| formula | symmetry | method | shear modulus [GPa] | Young's modulus [GPa] | Poisson ratio | density [g/cm³] | hydrostatic bulk modulus [GPa] | universal anisotropy index |
|---|---|---|---|---|---|---|---|---|
| tetragonal Ba₄SrIn | #123 | DFT (r2SCAN) | 7.9 | 19.3 | 0.23 | 3.70 | 12.0 | 0.05 |